HfTaGe (I4/mmm), Zr on the Hf site, 10% Zr by HSE06 -> DOS within ~0.4 eV of E_F 0.342 states/eV per atom
V₃Ag₂SbS₆ (P-62m), neutral Sb on the Ag site, 36-atom cell by HSEsol -> DOS within ~0.4 eV of E_F 0.310 states/eV per atom
Al₂Pt (I4/mcm), on the lattice of Al2Cu by r²SCAN+rVV10 -> DOS within ~0.4 eV of E_F 0.287 states/eV per atom
CrRu2Pb (R-3m), on the lattice of CrRu2Sn by WC -> DOS within ~0.4 eV of E_F 0.475 states/eV per atom, largest atomic spin magnetic moment 2.329 μ_B